First-principles data

Calculations on Th2O(PO4)2 in Cmce (at 300 K) with r2SCAN yield a frequency below which heat is carried in 100 nm grains (50%) of 53 cm-1 and a frequency below which heat is carried in 100 nm grains (90%) of 225 cm-1.
Calculations on CsCl-type CdTm with r2SCAN0 yield a lattice constant a of 3.668 Å. Measurements on it find a = 3.663 Å (CsCl type, 298 K).
Calculations on Pd8Ga2Ge in Immm with r2SCAN yield a quadrupole coupling size (Ge) of 12.8 MHz and a highest NQR line (Ge) of 2.13 MHz.
With r2SCAN, we obtain for cubic Cs2CdFeC6N6 in Fm-3m an elastic constant (C11) of 99.8 GPa, an elastic constant (C12) of 31.5 GPa and an elastic constant (C44) of 4.2 GPa.
With r2SCAN, we obtain for orthorhombic AlMnB4 in Pbam a density of 4.12 g/cm³, an energy above competing phases of 135 meV/atom, a cohesive energy of 5.34 eV/atom and a states at Fermi level of 0.15 per eV per atom.
Calculations on monoclinic LiCmSiO4 in P21/c with r2SCAN yield a largest spin moment within a sphere of 6.41 μB and a best other order less best altermagnet of -2.2 meV per magnetic atom.
With r2SCAN+rVV10, we obtain for tetragonal TaTlRb2Se4 in I-42m a volume of 33.2 Å³ per atom.
Calculations on monoclinic Y2LaCaTe4 in P2/m with PET-OMat-S (machine-learned potential) yield a volume of 31.2 Å³ per atom.
Calculations on BaLa2Mn6Si6 in I4/mmm with r2SCAN yield a states at the Fermi level of 0.38 per eV per atom.
Calculations on orthorhombic GaCuHf2 in Amm2 with r2SCAN yield an absorption of a small sphere in water (400 to 700 nm) of 21 μm²/μm³ and an absorption of a small sphere in water (700 to 1350 nm) of 6.6 μm²/μm³.
With r2SCAN, we obtain for tetragonal AlIr5Zr2B2 in P4/mbm a states at the Fermi level of 0.31 per eV per atom.
Calculations on Li2CuW2O8 in P-1 with r2SCAN+U yield a sizes of spin moments (with spin-orbit coupling, Cu) of 0.73 μB.
Calculations on monoclinic InCu2Rb3F9 in C2/m with r2SCAN+U yield a spin polarisation of current of -100 %.
With PBEsol, we obtain for rhombohedral Ca4N2BrI in R-3m a calculated smallest direct gap of 2.327 eV.
With r2SCAN, we obtain for a neutral Zn vacancy in tetragonal ZnIn2Te4 (zinc indium telluride) in I-4 (zinc-rich environment) a defect formation energy of 2.67 eV.
Calculations on orthorhombic K2P3 in Fmmm with r2SCAN+rVV10 and r2SCAN yield a strongest infrared line of 131 cm-1, a strongest infrared line's intensity of 115 km/mol, a total infrared intensity of 511 km/mol and a highest polar longitudinal frequency of 505 cm-1.